DFT results

Calculations on V2NiAl2B2 [Cmmm] with rMS-RPBEl yield a N(E) within ~0.2 eV of EF of 0.609 states/eV per atom. With r2SCAN, we obtain for monoclinic Mg₂MnTiN₄ [No. 10] a density of states effective mass for electrons of 1.4 mₑ, an effective density of states in the conduction band at 300 K of 4.2e+19 per cm³, an E(next same-spin CB) − E(lowest CB) of 0.61 eV, a hole eff. mass of 0.76 mₑ, a DOS effective mass m*_DOS (holes) of 0.94 mₑ and a NV (300 K) of 2.3e+19 per cm³.